ZrAu (space group Cmcm, orthorhombic) was studied in DFT (LDA), where its electronic DOS in a window of about ±0.2 eV centered on the Fermi energy equals 1.184 states/eV per atom and its mean carrier speed at the Fermi energy equals 2.386 10⁵ m/s.